According to r²SCAN, tetragonal Zr₄CN (No. 109) has a unit cell volume (24 atoms) of 399.5 Å³.
At the SevenNet-l3i5 (machine-learned potential) level, KZnAs (P63/mmc) shows a unit cell volume of 165.2 Å³ and a number of atoms in the cell of 6.